## chalcopyrite zinc silicon diarsenide
ensemble Monte Carlo (on r²SCAN's valleys corrected by HSE06) results
drop in electron drift velocity from its peak to its value at twice the peak field: 7 %
peak electron drift velocity: 0.78 10⁷ cm/s
field E at which electron v_d reaches 90% of v_max: 51 kV/cm
MC-simulated electron mobility μ_n along the applied field: 290 cm² V⁻¹ s⁻¹
average electron energy at 100 kV/cm: 0.228 eV
transient electron drift velocity averaged over the initial 50 nm at 100 kV/cm: 0.93 10⁷ cm/s